Calculated properties

SCAN predicts that cubic InN has a unit cell volume (Z = 4) of 123.9 Å³ and a volume per atom of 15.48 Å³.
vdW-DF-C09 gives LaLi4Ag2 in I4/mmm, no. 139 a unit cell volume of 259.1 Å³, a number of atoms in the cell of 14 and a volume per atom of 18.51 Å³.
PBEsol gives Ti3VC2N2 in Cm, no. 8 a unit cell volume of 149.2 Å³ and a number of atoms in the cell of 16.
r2SCAN predicts that PrPtP in P-6m2, no. 187 has a unit cell volume of 62.16 Å³, a number of atoms in the cell of 3 and a volume per atom of 20.72 Å³.
r2SCAN predicts that Cd2HgZnSe4 in R3m, no. 160 has a unit cell volume (hexagonal axes) of 658.3 Å³, a number of atoms in the cell of 24 and a volume per atom of 27.43 Å³.
LDA predicts that Ni4ZnAl3 in P4/mmm has a unit cell volume of 90.73 Å³ and a number of atoms in the cell of 8.
r2SCAN gives YGa4AlP6 in P3m1, no. 156 a unit cell volume (12 atoms) of 262.8 Å³ and a volume per atom of 21.90 Å³.
r2SCAN predicts that BaIrIn4 in Pmma, no. 51 has a unit cell volume (Z = 2) of 307.8 Å³.
r²SCAN+rVV10 predicts that C12H16FeN2O8 in P-1 has a unit cell volume of 331.1 Å³, a number of atoms in the cell of 39 and a volume per atom of 8.490 Å³.
PBEsol predicts that TiS in P-6m2, no. 187 has a unit cell volume (Z = 1) of 28.65 Å³.
optB88-vdW gives Cd2Ag3 in Immm, no. 71 a unit cell volume of 188.6 Å³ and a number of formula units Z of 2.
r2SCAN gives Na3Tl3Ga2N6 in P-6, no. 174 a unit cell volume of 218.8 Å³, a number of atoms in the cell of 14 and a volume per atom of 15.63 Å³.
r²SCAN+rVV10 gives CrSbSe4 in C2/m a unit cell volume (12 atoms) of 286.8 Å³.
r²SCAN+rVV10 gives Sr6ZrSe8 in Fm-3m, no. 225 a unit cell volume (Z = 4) of 1872 Å³ and a volume per atom of 31.20 Å³.
r²SCAN+D4 gives MgCd2ZnS4 in Pm a unit cell volume of 183.6 Å³ and a number of atoms in the cell of 8.
r2SCAN gives YNiP2 in I-4m2 a unit cell volume of 132.6 Å³ and a number of atoms in the cell of 8.